DFT results

Formula & Space group & Functional & Sommerfeld constant [mJ/(mol K²)] \\
\hline
tetragonal NdTiGe & P4/nmm, no. 129 & PBEsol+DMFT & 13.398 \\
monoclinic Ca$_{2}$HfNbN$_{4}$ & P2/m, no. 10 & PBEsol+DMFT & 4.816 \\